Computed values

Q: What does r2SCAN meta-GGA give for BaErReN4 (barium erbium rhenium nitride) (space group P2_1/m, no. 11)?
A: The DOS effective mass m_d* of the conduction band is 3.0 mₑ, the effective DOS N_c (T = 300 K) is 1.3e+20 cm⁻³, the spacing of the two lowest CBs is 0.40 eV, the hole eff. mass is 2.2 mₑ, the DOS effective mass m*_DOS (holes) is 3.9 mₑ and the valence band effective density of states N_v at 300 K is 1.9e+20 cm⁻³.